{"compound": "ScNbP", "space_group": "Pnma, #62", "method": "r²SCAN", "interband ε2 at 3 eV": 13, "interband ε2 at 5 eV": 9.6}
{"compound": "ordered Hf0.5Zr0.5Au", "space_group": "P4mm, #99", "method": "r²SCAN", "(ρλ)_ab [10⁻¹⁶ Ω m²]": 12.76, "ρ × λ parallel to the c axis [10⁻¹⁶ Ω m²]": 21.51}